First-principles data

Calculations on Fm-3m Au(100) on Pbcn Rh2S3(100) with r2SCAN+rVV10 (remark: this method failed a lab check: work of separation) yield an interfacial work of separation of 1.43 J/m².
With DFT (r2SCAN), we obtain for Ba6Zn2Al [Immm] a μ_0M_s of 0.016 T and a spin polarization P at the Fermi energy of 6 %.
Calculations on In6AlN7 [R3m] with DFT (r2SCAN) (remark: without LO-TO splitting) yield a highest Γ-point phonon frequency of 763 cm⁻¹.
Calculations on a (100)-oriented Ti6C2N surface [P4_2/mnm, No. 136] (9.9 Å thick layer) with DFT (r2SCAN) yield an E_vac − EF of 2.96 eV.
With PBEsol+SOC, we obtain for ReK2F6 [P-3m1, No. 164] a largest local spin magnetic moment μ_spin of 2.333 Bohr magnetons and a magnitude of the largest atomic orbital magnetic moment of 0.159 Bohr magnetons.
With DFT (r2SCAN), we obtain for Zr4N [Pm-3m] a calculated band-gap energy of 0.00 eV.
With r2SCAN+rVV10, we obtain for amorphous Si57K30P13 oxide (remark: a learned potential made the glass; this method failed its lab check; its conductivities tend to be low) a 100 K thermal conductivity by the Allen-Feldman (AF) method of 0.340 W/mK, a 150 K thermal conductivity by the Allen-Feldman (AF) method of 0.436 W/mK, a 200 K thermal conductivity by the Allen-Feldman (AF) method of 0.502 W/mK, a 250 K thermal conductivity by the Allen-Feldman (AF) method of 0.551 W/mK, a 400 K thermal conductivity by the Allen-Feldman (AF) method of 0.641 W/mK and a 500 K thermal conductivity by the Allen-Feldman (AF) method of 0.675 W/mK.
Calculations on AlAuSe2 [P4_2/m, No. 84] with r2SCAN+rVV10 yield a first-neighbor distance r(Al–Se) of 2.43 Å and a first-neighbor distance r(Au–Se) of 2.43 Å.
With r2SCAN with HSE06 band edges, we obtain for a K self-interstitial (K_i) in NaKS [Pnma, No. 62] (in the growth environment that most promotes this defect) an energy of formation for net charge 0 with the electron chemical potential at the VBM of 2.79 eV.
With DFT (r2SCAN), we obtain for CeSi5 [Immm, No. 71] a reflectance at a wavelength of 450 nm of 57 %, a reflectance at a wavelength of 550 nm of 62 %, a reflectance at a wavelength of 633 nm of 64 % and a reflectance at a wavelength of 650 nm of 65 %.
With DFT (r2SCAN), we obtain for Pd2Ca2P [C2/c, No. 15] a first-neighbor distance r(Pd–P) of 2.48 Å and a first-neighbor distance r(Ca–Pd) of 2.95 Å.
Calculations on an O dopant on a Se site (OSe) in CoBiSe [P2_13, No. 198] (in the growth environment that most promotes this defect) with r2SCAN with HSE06 band edges yield an energy of formation for net charge +1 with the electron chemical potential at the VBM of 1.56 eV and an energy of formation for net charge 0 with the electron chemical potential at the VBM of 2.12 eV.
With DFT (r2SCAN), we obtain for PuAg2LiO4 [P2/m, No. 10] an electron band mass of 8.00 m_e.
Calculations on ThY2Si4 [Immm, No. 71] with DFT (r2SCAN) yield a spectral width of the hyperbolic regime of 0.00 eV and an interband ε2 averaged over 800–2500 nm of 35.
Calculations on free carriers (electrons) in alpha-TiY2O5 with HSE06 with spin–orbit coupling yield a Seebeck coefficient (1e+18 cm⁻³ doping, 600 K) of -712 uV/K, a Seebeck coefficient (1e+19 cm⁻³ doping, 600 K) of -514 uV/K, a Seebeck coefficient (1e+20 cm⁻³ doping, 600 K) of -315 uV/K and a Seebeck coefficient (1e+21 cm⁻³ doping, 600 K) of -120 uV/K.
With hybrid DFT (HSE06), we obtain for Gd2BaS3 [C2/m, No. 12] (cell parameters taken from BaGd2Se3) a calculated band-gap energy of 0.00 eV.